[DFT (PBEsol)] zirconium germanate (P4/nbm, tetragonal): unit cell volume (12 atoms) = 123.1 Å³